Simulation summary

With G0W0 with spin-orbit coupling, we obtain for LiBiO3 (lithium bismuth oxide) [R-3] a theoretical electronic band gap of 2.96 eV. In experiments on LiBiO3 (Pccn), the band gap is 1.63 eV.
With DFT-PBEsol, we obtain for a (001)-oriented surface of MgRh2Si (magnesium rhodium silicide) [Cmcm] (thickness t = 14.0 Å) a theoretical electronic band gap of 0.00 eV.
Calculations on In2Al3N3P2 [R3m] (uniaxial strain ∥ [0001]: +3%) with hybrid DFT (HSE06) yield a theoretical electronic band gap of 0.00 eV.
With hybrid DFT (HSE06), we obtain for MgCd2ZnS4 (magnesium cadmium zinc sulfide) [I-42m] a theoretical electronic band gap of 2.91 eV.
With hybrid DFT (HSE06), we obtain for Li2LaNpO2Se2 [P4mm] a theoretical electronic band gap of 2.26 eV.
Calculations on Hf3PtN (hafnium platinum nitride) [Cmcm] with hybrid DFT (HSE06) yield a theoretical electronic band gap of 0.00 eV.
Calculations on NiSi2P3 [Cm] (Cm-ordered) with AM05 yield a theoretical electronic band gap of 0.00 eV.
With hybrid DFT (HSE06), we obtain for Na4Mn3CrS8 (sodium manganese chromium sulfide) [C2/m] a theoretical electronic band gap of 0.09 eV.